Calculated properties

| crystal | symmetry | system | functional | remark | result | observed |
|---|---|---|---|---|---|---|
| AgCd3Hf3F20 | No. 176 | - | r2SCAN meta-GGA | - | c-axis electron effective mass 0.37 m_e | - |
| CoGa2TiO6 | No. 146 | at 300 K | r²SCAN+U | - | Λ_median of heat-carrying phonons 42 nm; median phonon group velocity (heat-carrying modes) 3.9 km/s; κ-weighted median phonon relaxation time 9.6 ps | - |
| MgHgZnSe3 | No. 156 | -1% biaxial strain in the (11-20) plane | AM05 | - | energy relative to the unstrained structure 1.414 meV atom⁻¹; half-trace of the in-plane stress tensor (compression negative) -0.825 GPa | - |
| Ir3Co | Pm-3m | - | DFT-LDA | doubtful | mean Fermi velocity ⟨vF⟩ 3.845 10⁵ m/s | - |
| V4Cr5Al | P4/mmm | - | r²SCAN with spin–orbit coupling | - | spin magnetization μ₀M 0.52 T | - |
| RbGdMnSe3 | No. 63 | - | r²SCAN+rVV10 | - | valence-band separation Ev1 − Ev2 within the VBM spin channel 0.00 eV | - |
| NaCaFe2Si4O12 | No. 1 | - | r²SCAN+U | - | Curie-Weiss temperature θCW 23 K | - |
| Cu3V2O9(O2) | C2/m | - | r2SCAN meta-GGA | - | DOS effective mass md* of the conduction band 4.5 m_e; 300 K effective density of conduction-band states NC 2.4e+20 cm^-3; ΔE to next CB (same spin) 0.00 eV; energy separation to the opposite-spin conduction band minimum 0.01 eV; hole effective mass mh* 4.8 m_e; hole DOS mass mdh 5.9 m_e | - |
| Ca4BiTe2Br | I4/mmm | - | DFT (PBEsol) | doubtful | mean clamped-ion dielectric constant 7.675; long-wavelength refractive index n∞ averaged over polarisation directions 2.770 | - |
| WO3 | R-3c | - | DD-PBE0 | - | lowest photon energy hν with α ≥ 10 μm⁻¹ 2.528 eV; optical reflectivity at a wavelength of 589 nm 27.10 %; n(589 nm) 3.170; optical extinction coefficient at a wavelength of 589 nm 0.054; n(193 nm) 1.051; optical extinction coefficient at a wavelength of 193 nm 1.587 | WO3 (P21/c): refractive index 2.5 (single crystal, 298 K, mean of principal indices, modified Chaulnes method) |
| MgIn2Te2Se2 | No. 5 | - | r²SCAN and r²SCAN+rVV10 | signs depend on the cell's orientation | electro-optical coefficient r12 6.15 pm/V; electro-optical coefficient r61 4.75 pm/V; electro-optical coefficient r43 -4.61 pm/V; electro-optical coefficient r32 -4.21 pm/V; electro-optical coefficient r41 0.84 pm/V; electro-optical coefficient r52 0.63 pm/V | - |
| TiTaCu5Pt | No. 25 | -2.4% biaxial strain in the (001) plane | HSE06 hybrid DFT | - | electronic density of states near the Fermi level (within about 0.2 eV) 0.493 states/eV per atom | - |
| Zn2GeTe4 | I-42m | - | r²SCAN with spin–orbit coupling | The undoped crystal's own electrons and holes change the coefficient by 10 μV/K or more up to 10¹⁸ per cm³ at 600 K and up to 10¹⁹ at 900 K, and the second set's often at heavier doping and lower temperature too. Those values hang on the gap, and on giving electrons and holes the same relaxation time. r2SCAN usually makes a gap too narrow. HSE06 gives these bands a gap of 0.88 eV | 300 K conductivity-to-relaxation-time ratio (undoped) 8.3e-05 ×10¹⁸ per Ω m s; 600 K conductivity-to-relaxation-time ratio (undoped) 0.031 ×10¹⁸ per Ω m s; 900 K conductivity-to-relaxation-time ratio (undoped) 0.30 ×10¹⁸ per Ω m s | - |
| Sc6Sn2N (111) | No. 225 | 5.1 Å film | DFT (PBEsol) | - | electronic density of states near the Fermi level (within about 0.2 eV) 1.407 states/eV per atom | - |
| AlSiO3 | No. 162 | +2% uniaxial strain along [1-100] | HSE06+BSE | - | lowest bright exciton energy 5.771 eV; 589 nm refractive index with excitonic contributions included 1.848 | - |
| La3CoRu | No. 11 | Mössbauer hyperfine parameters of 99Ru | r2SCAN meta-GGA | - | δ(Ru) relative to metallic Ru 0.10 mm/s; signed quadrupole coupling constant (QCC) of Ru 1.04 mm/s; EFG tensor eigenvalue Vzz for Ru 13.4 ×10²¹ V/m²; ηQ(Ru) 0.81 | - |